Calculated properties

Calculations on SrPd2AlSn (space group P4/nmm) with r2SCAN yield a ΔHf of -0.75 eV/atom.
Calculations on Pb2S3 (space group C2/c) with HSE06 (remark: doubtful: it includes the strain energy of another functional's geometry) yield a ΔHf of -0.34 eV/atom.
Calculations on Sr2AlSbO6 (space group I4/m) with r2SCAN+rVV10 yield a ΔHf of -2.87 eV/atom.
Calculations on C13H12F3NO2 (space group P21) with r2SCAN+rVV10 yield a ΔHf of -0.39 eV/atom.
Calculations on Mn2Ni5Ge (space group Pbam) with r2SCAN yield a ΔHf of -0.27 eV/atom.
With r2SCAN, we obtain for Ti2Ir3Ga2 (space group R-3m) a ΔHf of -0.78 eV/atom.
With r2SCAN+rVV10, we obtain for ZnGaAlSiN4 (space group Pc) a ΔHf of -1.11 eV/atom.
With r2SCAN+rVV10, we obtain for SrGdCuTeSe2 (space group Cmcm) a ΔHf of -1.64 eV/atom.